Simulation summary

triclinic AgPb2ReO6 (P-1) by r2SCAN -> cell volume (Z = 2) 359.8 Å³
TiTaNiGa5 (P4/mmm) by SevenNet-0 (machine-learned potential) -> cell volume 125.2 Å³, number of formula units Z 1